Calculated properties

1. rhombohedral NbHSeS (space group R3m, no. 160): r2SCAN+rVV10 ΔE_hull 0.0 meV per atom, crystal binding energy relative to isolated atoms 4.66 eV per atom, ρ_calc 5.30 g/cm3
2. triclinic (NH₄)₂Si(NH₃)S₃·2NH₃ (space group P1̄, no. 2): r2SCAN+rVV10 ΔE_hull 0.0 meV per atom, crystal binding energy relative to isolated atoms 3.46 eV per atom, ρ_calc 1.37 g/cm3
3. CsNpPuCl6 (space group C2/c): r2SCAN+rVV10 ΔE_hull 93 meV per atom, crystal binding energy relative to isolated atoms 4.28 eV per atom, ρ_calc 4.14 g/cm3, SOC-corrected formation energy -2.295 eV per atom
4. Cs2SrZnCl6 (space group Fm-3m): r2SCAN+rVV10 ΔE_hull 44 meV per atom, crystal binding energy relative to isolated atoms 3.57 eV per atom, ρ_calc 3.58 g/cm3
5. trigonal barium strontium rhenium nitride Ba₃SrRe₂N₆ (space group P3̄m1, no. 164): DFT (r2SCAN) ΔE_hull 0.0 meV per atom, crystal binding energy relative to isolated atoms 5.26 eV per atom, ρ_calc 6.09 g/cm3, SOC-corrected formation energy -0.936 eV per atom
6. Cu2MnSiS4 (space group Pmn21): DFT (r2SCAN) ΔE_hull 0.0 meV per atom, crystal binding energy relative to isolated atoms 4.15 eV per atom, ρ_calc 3.82 g/cm3; vs observed: density = 3.74 g/cm³ (orthorhombic, calculated from X-ray cell)
7. hexagonal rubidium molybdenum chloride Rb₃Mo₂Cl₉ (space group P6₃/mmc, no. 194): r2SCAN+U+rVV10 ΔE_hull 0.0 meV per atom, ρ_calc 3.34 g/cm3
8. tetragonal NiHfAsO₆ (space group P4₂nm, no. 102): r2SCAN+U ΔE_hull 156 meV per atom, ρ_calc 7.18 g/cm3, SOC-corrected formation energy -2.015 eV per atom
9. tetragonal Ca₄BiSbS (space group I4mm, no. 107): r2SCAN+rVV10 ΔE_hull 81 meV per atom, crystal binding energy relative to isolated atoms 3.91 eV per atom, ρ_calc 4.00 g/cm3, SOC-corrected formation energy -1.431 eV per atom
10. tetragonal TiRuZn intermetallic (space group I4mm, no. 107): DFT (r2SCAN) ΔE_hull 68 meV per atom, crystal binding energy relative to isolated atoms 4.66 eV per atom, ρ_calc 8.27 g/cm3
11. trigonal cesium silver aluminum chloride Cs₂AgAlCl₆ (space group P3̄m1, no. 164): r2SCAN+rVV10 ΔE_hull 20 meV per atom, crystal binding energy relative to isolated atoms 3.51 eV per atom, ρ_calc 3.64 g/cm3
12. triclinic calcium bismuth vanadium oxide CaBi₆V₄O₂₀ (space group P1̄, no. 2): DFT (r2SCAN) ΔE_hull 0.0 meV per atom, crystal binding energy relative to isolated atoms 5.05 eV per atom, ρ_calc 6.64 g/cm3, SOC-corrected formation energy -2.010 eV per atom
13. rhombohedral Sn₂SeS₃ (space group R3̄m, no. 166): r2SCAN+rVV10 ΔE_hull 8 meV per atom, crystal binding energy relative to isolated atoms 3.64 eV per atom, ρ_calc 4.71 g/cm3, SOC-corrected formation energy -0.489 eV per atom
14. rhombohedral MnTi(PO₄)₂ (space group R3, no. 146): r2SCAN+U ΔE_hull 14 meV per atom, ρ_calc 3.25 g/cm3
15. monoclinic Ag₂Mo₂O₅(SeO₃)₂ (space group C2/c, no. 15): DFT (r2SCAN) ΔE_hull 0.0 meV per atom, crystal binding energy relative to isolated atoms 4.44 eV per atom, ρ_calc 5.29 g/cm3
16. RaGdAgTe3 (space group Cmcm): r2SCAN+rVV10 ΔE_hull 0.0 meV per atom, crystal binding energy relative to isolated atoms 4.23 eV per atom, ρ_calc 7.24 g/cm3, SOC-corrected formation energy -1.448 eV per atom
17. rhombohedral HfNF (space group R3̄m, no. 166): DFT (r2SCAN) ΔE_hull 51 meV per atom, crystal binding energy relative to isolated atoms 6.81 eV per atom, ρ_calc 10.17 g/cm3, SOC-corrected formation energy -2.791 eV per atom
18. triclinic cesium rubidium chromium fluoride CsRb₂CrF₆ (space group P1̄, no. 2): r2SCAN+U ΔE_hull 36 meV per atom, ρ_calc 3.99 g/cm3
19. triclinic C₁₆H₁₅NO₄S (space group P1̄, no. 2): r2SCAN+rVV10 ΔE_hull 233 meV per atom, crystal binding energy relative to isolated atoms 5.00 eV per atom, ρ_calc 1.51 g/cm3
20. tetragonal francium lithium cadmium selenide FrLiCdSe₂ (space group I4̄m2, no. 119): r2SCAN+rVV10 ΔE_hull 0.0 meV per atom, ρ_calc 5.80 g/cm3, SOC-corrected formation energy -1.227 eV per atom
21. double perovskite Sr₂LuReO₆: DFT (r2SCAN) ΔE_hull 4 meV per atom, crystal binding energy relative to isolated atoms 6.17 eV per atom, ρ_calc 7.77 g/cm3, SOC-corrected formation energy -2.911 eV per atom
22. orthorhombic barium lanthanum nickel selenide BaLaNiSe₃ (space group Cmcm, no. 63): r2SCAN+rVV10 ΔE_hull 73 meV per atom, crystal binding energy relative to isolated atoms 5.02 eV per atom, ρ_calc 5.81 g/cm3
23. triclinic C₃₀H₃₈N₄O₆S₂ (space group P1̄, no. 2): r2SCAN+rVV10 ΔE_hull 154 meV per atom, crystal binding energy relative to isolated atoms 4.76 eV per atom, ρ_calc 1.42 g/cm3
24. CaI2 (space group P-3m1): r2SCAN+rVV10 ΔE_hull 0.0 meV per atom, crystal binding energy relative to isolated atoms 3.56 eV per atom, ρ_calc 4.05 g/cm3, SOC-corrected formation energy -1.830 eV per atom; vs observed: cohesive energy = 221.3 kcal/mol, or 3.199 eV per atom, density = 3.95 g/cm³ (293 K), formation enthalpy = -533.5 kJ/mol (single crystal, 298 K)